DFT results

Calculations on glassy Ge–Sb–Te–Se (14 at.% Ge, 18 at.% Sb, 51 at.% Te and 17 at.% Se) with r2SCAN+rVV10 (remark: a learned potential made the glass) yield a clamped-ion relative permittivity of 14.3 and a static dielectric constant κ of 29.9.
With r2SCAN+rVV10, we obtain for amorphous La53Zr40Ge7 oxide (remark: a learned potential made the glass) a clamped-ion relative permittivity of 4.34 and a static dielectric constant κ of 23.2.
Calculations on glassy Si-Ca-B-O-N (cation ratio Si:Ca:B = 65:19:16, N/(N+O) = 0.38) with r2SCAN+rVV10 (remark: a learned potential made the glass) yield a clamped-ion relative permittivity of 3.00 and a static dielectric constant κ of 7.51.
Calculations on glassy Ag–Si–S (16 at.% Ag, 26 at.% Si and 58 at.% S) with r2SCAN+rVV10 (remark: a learned potential made the glass) yield a clamped-ion relative permittivity of 5.44 and a static dielectric constant κ of 9.41.